Crystal & Space group & Functional & Ratio of largest to smallest principal lattice thermal conductivity at 300 K from the phonon Boltzmann equation at the r²SCAN level & Lowest principal lattice thermal conductivity at 300 K from the phonon Boltzmann equation with r2SCAN force constants [W/(m·K)] & Mode-averaged phonon linewidth normalized by frequency at 300 K in r2SCAN with van der Waals corrections [%] & BTE-calculated mean phonon thermal conductivity κ$_{ph}$ at 300 K using the r²SCAN functional [W/(m·K)] \\
\hline
AgAl$_2$AsSe$_2$ & I$\bar{4}$m2, No. 119 & Boltzmann equation in r2SCAN+rVV10 & 3.42 & 0.76 & 3.7 & 1.99 \\